Computed values

[r2SCAN meta-GGA] orthorhombic Al2Lu2O7Sr in Ima2, no. 46: density = 5.92 g/cm³, E_hull (compound itself excluded from the hull) = 98 meV per atom, cohesive energy of the solid = 6.58 eV/atom
[PBEsol+D3] rhombohedral BiSbSeTe2 in R3m, no. 160, two-dimensional crystal, 1 layer: cleavage energy = 0.53 J m⁻²
[DFT (PBE)] Ga in Cmce, at 5 GPa: near-Fermi-level density of states (DOS, window half-width ≈ 0.2 eV) = 0.200 states/eV per atom
[r2SCAN meta-GGA] cubic Co16Ge7Zr6 in Fm-3m, no. 225: density = 8.56 g/cm³, E_hull (compound itself excluded from the hull) = 36 meV per atom, cohesive energy of the solid = 5.12 eV/atom, DOS at E_F = 0.40 per eV per atom
[PBE0@PBE] rhombohedral AlBP2 in R3m, no. 160, -1.5% biaxial strain in the (11-20) plane: calculated lowest direct bandgap = 2.909 eV
[phonons alone in PBEsol, at 300 K] cubic Ba3Ge4Rh4 in I-43m, no. 217: electron MFP at room temperature = 4.3 nm
[MACE-MPA-0 (machine-learned potential)] tetragonal As2Ta in I4/mmm, no. 139: lowest zone-center optical phonon frequency (negative if imaginary) = 117.3 1/cm
[DFT (PBE)] SnGe5Si2 in P3m1: formation energy from the elements = 0.06 eV/atom
[r2SCAN+rVV10] cubic AgCs2I in Fm-3m, no. 225: magnetization M = 0.00 Bohr magnetons per atom
[r2SCAN+rVV10] rhombohedral CaCeKO6Sb in R3, no. 146: formation energy from the elements = -2.68 eV/atom
[PBE0] trigonal F6TiTl2 in P-3m1, no. 164: calculated smallest direct band-gap energy E_g,dir = 6.52 eV, density = 6.12 g/cm³, E_hull (compound itself excluded from the hull) = -21 meV per atom
[HSE06 hybrid DFT] monoclinic B2CdO4 in C2, no. 5: calculated smallest direct band-gap energy E_g,dir = 5.22 eV, density = 4.31 g/cm³
[DFT (PBE)] tetragonal AuGe3Sr in I4mm, no. 107: magnetization M = 0.00 Bohr magnetons per atom
[DFT (PBE)] monoclinic ordered Si1.5Ge0.5C in P21, no. 4, P_{C} (site 1 of 2), 1 in 8 (remark: doubtful): net spin magnetisation per cell = 0.259 μ_B, largest on-site spin moment = 0.006 μ_B
[r2SCAN+U] trigonal Mn3O11Ta6 in P-3m1, no. 164: calculated smallest direct band-gap energy E_g,dir = 1.07 eV
[PET-MAD-S 1.6 (machine-learned potential)] trigonal AlC2W in P3m1, no. 156: formation energy from the elements = 0.18 eV/atom
[HSE06 hybrid DFT] tetragonal As2Be4Mn2Te3 in I-4m2, no. 119: calculated band gap E_g = 1.07 eV
[DFT (PBEsol)] tetragonal Pb2Pd(101) slab in I4/mcm, no. 140, 9.1 Å film: near-Fermi-level density of states (DOS, window half-width ≈ 0.2 eV) = 0.590 states/eV per atom
[r2SCAN meta-GGA] orthorhombic AlMoZr in Cmcm, no. 63: formation energy from the elements = -0.37 eV/atom
[TPSS] tetragonal Br2CsF in P4/mmm, no. 123, +1% biaxial strain in the (001) plane: calculated band gap E_g = 2.02 eV
[r2SCAN+rVV10] monoclinic O6WY2 in C2/c, no. 15: formation energy from the elements = -3.36 eV/atom [experimental value: O6WY2 (P2/c): formation enthalpy -2929 kJ/mol]
[SCAN] trigonal N2SiZn in P3m1, no. 156, at 4.5 GPa: conduction-band effective mass = 0.27 m0
[HSE06@PBE] InNO4 in P3221: calculated band gap E_g = 3.35 eV
[PET-OMat-S (machine-learned potential)] MgIn in P4/mmm, (110) surface, 14.0 Å film: surface energy σ = 0.50 J m⁻²
[MS2] hexagonal diamond Si, +1.5% uniaxial strain along [11-20], other dimensions held: energy relative to the unstrained structure = 2.791 meV per atom, axial stress under uniaxial loading (tensile positive) = 2.980 GPa
[r2SCAN+rVV10] Cs3Mn2GeCl9 in P-3m1: formation energy from the elements = -1.87 eV/atom
[r2SCAN+rVV10] tetragonal Br4I2PdRb2 in I4/mmm, no. 139: density = 4.72 g/cm³, E_hull (compound itself excluded from the hull) = 11 meV per atom, cohesive energy of the solid = 2.71 eV/atom
[r2SCAN+U] ScAl2CrO6 in R3: density = 4.30 g/cm³, E_hull (compound itself excluded from the hull) = 57 meV per atom
[the Bethe-Salpeter equation for an X-ray absorption spectrum (on r2SCAN's bands)] monoclinic (HF)2(CO2) in Cm, no. 8: Bethe–Salpeter O 1s photoabsorption cross section at the lowest-energy peak = 6.376 Mb
[r2SCAN meta-GGA] triclinic Hf2LuO8Ta in P1, no. 1: formation energy from the elements = -3.63 eV/atom
[r2SCAN meta-GGA] LaLuS3 in Cmcm: density = 5.76 g/cm³, E_hull (compound itself excluded from the hull) = -17 meV per atom, cohesive energy of the solid = 5.87 eV/atom
[AM05] Zr2RuN in P63/mmc: atomic volume = 14.7 A^3/atom